DFT results

Be₂SbTaAs₄ (space group Pmm2) by GGA-PBEsol → volume of the unit cell (Z = 1) 173.6 Å³, volume per atom 21.70 Å³
potassium lithium bromide KLiBr₃ (space group R-3c) by GGA-PBE → unit-cell volume (hexagonal axes) 869.4 Å³, number of formula units Z 6, volume per atom 28.98 Å³